1. barium iridium copper nitride Ba2IrCuN (No. 123): r2SCAN+rVV10 quadrupole coupling size (Cu) 4.52 MHz, highest NQR line (Cu) 2.26 MHz, field gradient Vzz (N) -4.16 ×10²¹ V/m², field gradient's asymmetry (N) 0.00, quadrupole coupling size (N) 2.06 MHz, highest NQR line (N) 1.54 MHz
2. intermetallic V6CoNi(221) (No. 200), non-spin-polarized: r2SCAN meta-GGA work function 3.9 eV
3. strontium scandium oxide Sr2Sc2O5 (No. 12), electrons: HSE06+SOC highest power factor over relaxation time (300 K) 12 ×10¹⁰ W/(m K² s), highest power factor over relaxation time (600 K) 33 ×10¹⁰ W/(m K² s), highest power factor over relaxation time (900 K) 55 ×10¹⁰ W/(m K² s)
4. scandium rhodium carbide Sc2Rh6C (No. 225): r2SCAN meta-GGA interband ε2 (3 eV) 16, interband ε2 (5 eV) 8.3
5. Gd2GeCl2 (No. 164), temperature: 300 K: r2SCAN+rVV10 frequency below which heat is carried in 100 nm grains (50%) 61 cm-1, frequency below which heat is carried in 100 nm grains (90%) 121 cm-1
6. radium lutetium americium oxide Ra2LuAmO6 (No. 225): r2SCAN meta-GGA net moment 0.0 μB/atom
7. lanthanum nickel indium hydride LaNiInH2 (No. 38), (120) facet, non-spin-polarized: r2SCAN meta-GGA surface energy 0.9 J/m2
8. Pb2PtO6 (Pnnm), temperature: 300: Boltzmann equation in r2SCAN (remark: without scattering by electrons) mean lattice thermal conductivity at 300 K by the Boltzmann equation in r2SCAN 7.27 W/(m K), lattice thermal conductivity in r2SCAN at 300 K in the worst direction 5.99 W/(m K), ratio of the lattice thermal conductivity in r2SCAN at 300 K in the best direction to that in the worst 1.33